## BaPd2As in I41/amd
r²SCAN+rVV10 results
C11: 115 GPa
C12: 29.2 GPa
C13: 51.0 GPa
C33: 179 GPa
C44: 6.7 GPa
C66: 10.8 GPa

## AgRu2(P2O7)2 in P-1, no. 2
DFT (r2SCAN) results
C45: -19.0 GPa
C46: -17.5 GPa
C56: 22.8 GPa